## CrAsO4 [Cmmm]
r2SCAN results
density ρ: 5.57 g/cm^3
cohesive energy (E_coh): 4.73 eV per atom

## TaOF3 [P-4]
r2SCAN+rVV10 results
density ρ: 6.47 g/cm^3
signed distance to the hull of all other phases (positive above): 51 meV/atom
cohesive energy (E_coh): 6.16 eV per atom

## CuZnS2 [P-4m2]
r2SCAN results
density ρ: 4.36 g/cm^3
signed distance to the hull of all other phases (positive above): 26 meV/atom
cohesive energy (E_coh): 3.43 eV per atom
Fermi-level density of states: 0.47 per eV per atom

## Y2AgI2 [P-3m1]
PBE results
density ρ: 5.05 g/cm^3
signed distance to the hull of all other phases (positive above): 65 meV/atom
cohesive energy (E_coh): 3.55 eV per atom
Fermi-level density of states: 0.80 per eV per atom

## Ca2IrC2 [Pnma]
r2SCAN results
density ρ: 5.79 g/cm^3
cohesive energy (E_coh): 5.47 eV per atom
Fermi-level density of states: 0.47 per eV per atom

## KNi3BiS2 [R-3m]
r2SCAN results
density ρ: 5.97 g/cm^3
signed distance to the hull of all other phases (positive above): 225 meV/atom
cohesive energy (E_coh): 3.63 eV per atom
Fermi-level density of states: 0.34 per eV per atom

## GaO [P2_1/m]
HSE06 results
density ρ: 5.82 g/cm^3

## monoclinic V2O3
r2SCAN+U results
density ρ: 4.91 g/cm^3
signed distance to the hull of all other phases (positive above): -47 meV/atom
lab value: V2O3 (R-3c): density 4.87 g/cm³ (293 K)